DFT results

According to r2SCAN, Ca2InNi16 (R3m, No. 160) has an E_above_hull of 40 meV atom⁻¹, an atomization energy per atom of 4.31 eV per atom, an electronic density of states at the Fermi level N(E_F) of 1.07 per eV per atom, a bare Sommerfeld coefficient of 48.1 mJ/(mol K²) and a ρ_calc of 7.77 g/cm3. At the r2SCAN level, Mn2PtCu (I-4m2) shows an E_above_hull of 0.0 meV atom⁻¹, an atomization energy per atom of 4.46 eV per atom, an electronic density of states at the Fermi level N(E_F) of 0.39 per eV per atom, a bare Sommerfeld coefficient of 3.72 mJ/(mol K²), a ρ_calc of 11.09 g/cm3 and a SOC-corrected formation energy of -0.442 eV per atom. According to r2SCAN, Au3Ge4La2Ti (P-4m2, No. 115) has an E_above_hull of 80 meV atom⁻¹, an atomization energy per atom of 4.50 eV per atom, an electronic density of states at the Fermi level N(E_F) of 0.42 per eV per atom, a bare Sommerfeld coefficient of 9.9 mJ/(mol K²), a ρ_calc of 9.54 g/cm3 and a SOC-corrected formation energy of -0.690 eV per atom. At the r2SCAN level, CoNbRu (C2/m, No. 12) shows an E_above_hull of 104 meV atom⁻¹, an atomization energy per atom of 5.92 eV per atom, an electronic density of states at the Fermi level N(E_F) of 0.69 per eV per atom, a bare Sommerfeld coefficient of 4.86 mJ/(mol K²) and a ρ_calc of 9.98 g/cm3. According to r2SCAN, Fe4Ge2Ni (R-3m, No. 166) has an E_above_hull of 66 meV atom⁻¹, an atomization energy per atom of 4.50 eV per atom, an electronic density of states at the Fermi level N(E_F) of 0.34 per eV per atom, a bare Sommerfeld coefficient of 5.67 mJ/(mol K²) and a ρ_calc of 8.32 g/cm3. According to r2SCAN, ScAg2Au8 (C2/m) has an E_above_hull of 14 meV atom⁻¹, an atomization energy per atom of 3.66 eV per atom, an electronic density of states at the Fermi level N(E_F) of 0.28 per eV per atom, a bare Sommerfeld coefficient of 7.3 mJ/(mol K²), a ρ_calc of 15.74 g/cm3 and a SOC-corrected formation energy of -0.290 eV per atom. According to r2SCAN, Al4HfNi2Zn (I4/mmm, No. 139) has an E_above_hull of 41 meV atom⁻¹, an atomization energy per atom of 4.47 eV per atom, an electronic density of states at the Fermi level N(E_F) of 0.38 per eV per atom, a bare Sommerfeld coefficient of 7.20 mJ/(mol K²), a ρ_calc of 6.86 g/cm3 and a SOC-corrected formation energy of -0.530 eV per atom. According to a learned potential, harmonic, on a structure that the potential relaxed and DFT didn't, Al2GeO5 (C2/c) has an edge ratio ν_high/ν_low of the lowest-lying vibrational band gap predicted by an ML potential (1 for a gapless spectrum) of 1, a zero-point energy from a machine-learned potential of 91.3 meV atom⁻¹ and a vibrational entropy at 298 K from a machine-learning potential of 91.2 J/(mol K). At the r2SCAN level, BaGe2Ru (P21/m, No. 11) shows an E_above_hull of 115 meV atom⁻¹, an atomization energy per atom of 4.48 eV per atom, an electronic density of states at the Fermi level N(E_F) of 0.51 per eV per atom, a bare Sommerfeld coefficient of 4.76 mJ/(mol K²) and a ρ_calc of 7.06 g/cm3. At the r2SCAN level, ordered Mg0.5Cd0.5O (Cm, No. 8) shows a 50 K vibrational entropy of 4.6 J/(mol K), a 100 K vibrational entropy of 13.0 J/(mol K), a 200 K vibrational entropy of 29.4 J/(mol K), a 298 K vibrational entropy of 43.6 J/(mol K), a 600 K vibrational entropy of 74.2 J/(mol K) and a 1000 K vibrational entropy of 98.6 J/(mol K). According to r2SCAN+rVV10, amorphous SiO2–K2O–TiO2 (86.6 mol% SiO2, 7 mol% K2O, 6.4 mol% TiO2) (remark: a learned potential made the glass; the cells have voids) has a phonon entropy at 300 K of 1.91 k_B per atom and a zero point energy E_ZP of 98.1 meV atom⁻¹. According to r2SCAN, Zn3N2 (zinc nitride) (Ia-3, No. 206) has a 50 K vibrational entropy of 10.5 J/(mol K), a 100 K vibrational entropy of 37.5 J/(mol K), a 200 K vibrational entropy of 87.0 J/(mol K), a 298 K vibrational entropy of 125.5 J/(mol K), a 600 K vibrational entropy of 204.0 J/(mol K) and a 1000 K vibrational entropy of 265.5 J/(mol K). As measured, Zn3N2 (Ia-3) has a standard entropy of 140 J/(mol K). At the r2SCAN level, Ho2S4Zn (Pnma, No. 62) shows a Cv (T = 50 K) of 48.3 J/(mol K), a Cv (T = 100 K) of 100.8 J/(mol K), a Cv (T = 200 K) of 147.0 J/(mol K), a Cv (T = 298 K) of 161.0 J/(mol K), a Cv (T = 600 K) of 170.8 J/(mol K) and a Cv (T = 1000 K) of 173.6 J/(mol K). According to PBEsol+DMFT, Fe2Gd2Mn (Immm, No. 71) (under an applied pressure of 2.5 GPa) has an electronic specific heat coefficient of 22.465 mJ/(mol K²). At the r2SCAN level, Au5Cr (C2/m, No. 12) shows an E_above_hull of 19 meV atom⁻¹, an atomization energy per atom of 3.48 eV per atom, an electronic density of states at the Fermi level N(E_F) of 0.29 per eV per atom, a bare Sommerfeld coefficient of 4.08 mJ/(mol K²), a ρ_calc of 16.68 g/cm3 and a SOC-corrected formation energy of -0.054 eV per atom. According to r2SCAN, Hf2Pt9Rh (P4/mmm, No. 123) has an E_above_hull of 43 meV atom⁻¹, an atomization energy per atom of 6.52 eV per atom, an electronic density of states at the Fermi level N(E_F) of 0.70 per eV per atom, a bare Sommerfeld coefficient of 19.8 mJ/(mol K²), a ρ_calc of 19.46 g/cm3 and a SOC-corrected formation energy of -0.726 eV per atom.